Simulation summary

formula	space group	method	result
Ag₂CdTiO₄	P3̄m1, #164	DFT-PBEsol	volume of the conventional unit cell 107.5 Å³; number of atoms in the cell 8
Zr₂Co₂Zn	Immm, #71	BEEF-vdW	unit-cell volume (Z = 2) 160.6 Å³
Ir₂Sn₃	P6₃/mmc, #194	DFT-PBEsol	unit cell volume 204.1 Å³; number of formula units Z 2
CaV2O6	P-31m	DFT-r2SCAN	volume of the conventional unit cell 106.1 Å³; number of atoms in the cell 9; volume per atom 11.79 Å³
InNaO	P4/mmm, #123	PW91	conventional cell volume (3 atoms) 53.06 Å³
Na2CrF4	P21/c	r2SCAN+U+rVV10	cell volume V (Z = 2) 173.6 Å³
La₃Zn₄In₄	Immm, #71	DFT-r2SCAN	unit cell volume 534.8 Å³; number of atoms in the cell 22
CSiO₄	P2₁, #4	MACE-MPA-0 (machine-learned potential)	unit cell volume (Z = 2) 133.3 Å³
CsRbCd₂SbAs	Amm2, #38	DFT-PBEsol	unit cell volume 1544 Å³; number of formula units Z 8
Ta₄NbN₅	P6̄m2, #187	DFT-PBEsol	unit cell volume (10 atoms) 106.5 Å³
chalcopyrite lithium aluminum telluride	-	r2SCAN+rVV10	unit cell volume (Z = 4) 474.4 Å³
Cs₂NiGeO₄	Pca2₁, #29	r2SCAN+U	volume of the conventional unit cell 1151 Å³; number of formula units Z 8
Ga₅P₃Se₂S	Pmm2, #25	DFT-r2SCAN	cell volume 241.9 Å³; number of atoms in the cell 11
Cd2SnMgO4	Imm2	MACE-MPA-0 (machine-learned potential)	unit cell volume 291.4 Å³; number of formula units Z 2
HfGaSi	Cmcm, #63	DFT-r2SCAN	cell volume V (12 atoms) 202.3 Å³
Mg₃Zn₄S₇	R3m, #160	DFT-PBEsol	unit-cell volume (hexagonal axes) 864.6 Å³; number of formula units Z 3; volume per atom 20.59 Å³
Y₅Si₄	Pnma, #62	DFT (LDA)	volume of the conventional unit cell (36 atoms) 790.9 Å³
Sr₂AsBr	R3̄m, #166	vdW-DF-cx	volume of the conventional unit cell (hexagonal axes) 386.8 Å³; number of atoms in the cell 12
CsK₄CuO₂S	P4/mmm, #123	HISS+SOC	conventional cell volume (9 atoms) 252.5 Å³; volume per atom 28.06 Å³
BaZnAsI	R3̄m, #166	rVV10	volume of the conventional unit cell (hexagonal axes) 799.4 Å³; number of atoms in the cell 24
Pd₂InTi	P4/mmm, #123	DFT-r2SCAN	volume of the conventional unit cell (4 atoms) 66.81 Å³
Li₃Lu₃SeS₅	Cm, #8	r2SCAN+rVV10	conventional cell volume 469.0 Å³; number of formula units Z 2; volume per atom 19.54 Å³
TiOTe	P3m1	r2SCAN+rVV10	unit-cell volume 55.58 Å³; number of atoms in the cell 3
zinc-blende aluminum nitride	-	DFT (LDA)	cell volume V 81.36 Å³; number of atoms in the cell 8; volume per atom 10.17 Å³
CaAl2Si2-type BaMg₂As₂	-	DFT-HSE06	cell volume V 134.9 Å³; number of formula units Z 1
Sc₅InN₆	P4/mmm, #123	PET-MAD-S 1.6 (machine-learned potential)	unit cell volume (12 atoms) 138.0 Å³
Mg₅Zn₃Ta₄O₁₈	P3, #143	DFT-r2SCAN	volume of the unit cell 324.9 Å³; number of atoms in the cell 30; volume per atom 10.83 Å³
Ba₃PbO₄	Pmn2₁, #31	DFT-r2SCAN	unit-cell volume 331.0 Å³; number of formula units Z 2
HgMn₂O₄	I4₁/amd, #141	DFT-r2SCAN	volume of the conventional unit cell (28 atoms) 341.0 Å³
InB₄P₅	Cm, #8	DFT-PBE	volume of the unit cell (20 atoms) 279.0 Å³
Fe₈Ga	I4/mmm, #139	DFT-r2SCAN	volume of the unit cell 215.5 Å³; number of formula units Z 2; volume per atom 11.97 Å³
LaAg₂CdIn	P4/mmm, #123	DFT-r2SCAN	unit cell volume (10 atoms) 246.0 Å³